First-principles data

## Ba6PSe4 [Cmcm]
r²SCAN+rVV10 results
nearest-neighbour Ba–Se distance: 3.24 Å
nearest-neighbour Ba–P distance: 3.28 Å

## Rb3TeF [Pm-3m]
r²SCAN+rVV10 results
nearest-neighbour Rb–F distance: 2.73 Å
nearest-neighbour Rb–Te distance: 3.87 Å

## V<sub>2</sub>Ir<sub>9</sub>Cu [P4/mmm]
r2SCAN meta-GGA results
nearest-neighbour V–Ir distance: 2.60 Å
smallest iridium–iridium separation d<sub>min</sub>: 2.67 Å
nearest-neighbour Ir–Cu distance: 2.69 Å

## Y5Ge2Bi [I4/mcm]
r2SCAN meta-GGA results
nearest-neighbour Y–Ge distance: 2.89 Å
nearest-neighbour Y–Bi distance: 3.35 Å

## CdInAlCl<sub>6</sub> [P312]
r²SCAN+rVV10 results
nearest-neighbour Al–Cl distance: 2.34 Å
nearest-neighbour Cd–Cl distance: 2.62 Å
nearest-neighbour In–Cl distance: 3.13 Å

## LaRh<sub>2</sub>IrB [P4/mmm]
r2SCAN meta-GGA results
nearest-neighbour Ir–B distance: 2.11 Å
nearest-neighbour Rh–B distance: 2.15 Å
nearest-neighbour La–Rh distance: 3.01 Å

## Ca3Mg7Pt4 [C2/m]
r2SCAN meta-GGA results
nearest-neighbour Mg–Pt distance: 2.64 Å
nearest-neighbour Ca–Pt distance: 3.03 Å

## CaCd<sub>2</sub> [P6<sub>3</sub>/mmc]
r2SCAN meta-GGA results
smallest cadmium–cadmium separation d<sub>min</sub>: 2.94 Å
nearest-neighbour Ca–Cd distance: 3.43 Å

## Sr<sub>3</sub>MgTc<sub>2</sub>O<sub>9</sub> [P-3m1]
r2SCAN meta-GGA results
nearest-neighbour Tc–O distance: 1.90 Å
nearest-neighbour Mg–O distance: 2.03 Å
nearest-neighbour Sr–O distance: 2.75 Å

## GaSe [P-6m2]
r²SCAN+rVV10 results
smallest gallium–gallium separation d<sub>min</sub>: 2.43 Å
nearest-neighbour Ga–Se distance: 2.46 Å

## Sc<sub>3</sub>Ru<sub>2</sub>Rh [P4/mmm]
r2SCAN meta-GGA results
nearest-neighbour Sc–Ru distance: 2.74 Å
nearest-neighbour Sc–Rh distance: 2.79 Å

## C15H9ClO [P21]
r²SCAN+rVV10 results
nearest-neighbour C–H distance: 1.08 Å
nearest-neighbour C–O distance: 1.22 Å
smallest carbon–carbon separation d<sub>min</sub>: 1.36 Å
nearest-neighbour C–Cl distance: 1.74 Å

## TiRh<sub>2</sub>Ir [P4/mmm]
r2SCAN meta-GGA results
smallest rhodium–rhodium separation d<sub>min</sub>: 2.70 Å
nearest-neighbour Ti–Ir distance: 2.70 Å

## RbCa2Ta3O10 [P4/mmm]
r2SCAN meta-GGA results
nearest-neighbour Ta–O distance: 1.78 Å
nearest-neighbour Ca–O distance: 2.50 Å
nearest-neighbour Rb–O distance: 3.16 Å

## ScHfRh<sub>2</sub> [P4/mmm]
r2SCAN meta-GGA results
nearest-neighbour Hf–Rh distance: 2.80 Å
nearest-neighbour Sc–Rh distance: 2.80 Å

## Mg<sub>3</sub>Bi [Pm-3m]
r2SCAN meta-GGA results
nearest-neighbour Mg–Bi distance: 3.24 Å
smallest magnesium–magnesium separation d<sub>min</sub>: 3.24 Å

## Ca<sub>4</sub>PdAu<sub>3</sub> [Pmm2]
r2SCAN meta-GGA results
nearest-neighbour Pd–Au distance: 2.82 Å
smallest gold–gold separation d<sub>min</sub>: 2.86 Å
nearest-neighbour Ca–Pd distance: 3.01 Å
nearest-neighbour Ca–Au distance: 3.06 Å

## NdGaO<sub>3</sub> [Pnma]
r2SCAN meta-GGA results
nearest-neighbour Ga–O distance: 1.98 Å
nearest-neighbour Nd–O distance: 2.36 Å

## TaRh<sub>2</sub> [I4<sub>1</sub>/amd]
r2SCAN meta-GGA results
nearest-neighbour Ta–Rh distance: 2.66 Å

## Y<sub>7</sub>AgS<sub>5</sub> [Cmcm]
r2SCAN meta-GGA results
nearest-neighbour Y–S distance: 2.71 Å
nearest-neighbour Ag–Y distance: 3.00 Å

## C<sub>4</sub>H<sub>8</sub>Br<sub>2</sub>N<sub>4</sub>Zn [P2<sub>1</sub>/c]
r²SCAN+rVV10 results
nearest-neighbour N–H distance: 1.02 Å
nearest-neighbour C–H distance: 1.09 Å
nearest-neighbour C–N distance: 1.32 Å
nearest-neighbour Zn–N distance: 2.01 Å
nearest-neighbour Zn–Br distance: 2.36 Å

## Cs4OCl2 [C2/m]
r²SCAN+rVV10 results
nearest-neighbour Cs–O distance: 2.83 Å
nearest-neighbour Cs–Cl distance: 3.50 Å

## C<sub>8</sub>H<sub>14</sub>MgN<sub>4</sub>O<sub>8</sub> [P2<sub>1</sub>/c]
r²SCAN+rVV10 results
nearest-neighbour O–H distance: 0.98 Å
nearest-neighbour N–H distance: 1.03 Å
nearest-neighbour C–H distance: 1.08 Å
nearest-neighbour C–O distance: 1.27 Å
nearest-neighbour C–N distance: 1.30 Å
nearest-neighbour Mg–O distance: 2.04 Å

## LiGaBr<sub>4</sub> [P2<sub>1</sub>/c]
r²SCAN+rVV10 results
nearest-neighbour Ga–Br distance: 2.32 Å
nearest-neighbour Li–Br distance: 2.62 Å